Computed values

Calculations on ZrHf₂N₄ (space group Cmcm, #63) with perturbation theory (r2SCAN) yield a high-frequency dielectric constant used as input to AMSET of 10.7.
With perturbation theory (r2SCAN), we obtain for Cu6HfTaTe7I (space group R3m) (temperature: 300, bands: hse06, carriers: electrons, doping: 19) a high-frequency dielectric constant used as input to AMSET of 7.8.